compound & symmetry & functional & remark & formation energy [eV/atom] \\
\hline
Be4Ti9C9 & R-3m & r2SCAN meta-GGA & - & -0.79 \\
NiSi2O5 & Pbam & r2SCAN+U & - & -2.58 \\
MnYGe & Pnma & r2SCAN+rVV10 & - & -0.72 \\
β-PbCsIBr2 & - & r2SCAN meta-GGA & - & -1.39 \\
Fr2NaHoCl6 & Fm-3m & r2SCAN+rVV10 & - & -2.53 \\
Ti2Mg15O14NF4 & P2/m & r2SCAN meta-GGA & - & -3.02 \\
Y8IrZn2 & C2/m & vdW-DF3-opt1 & doubtful: it includes the strain energy of another functional's geometry & -0.31 \\
HgRu2Lu3 & P4/mmm & r2SCAN meta-GGA & - & -0.55 \\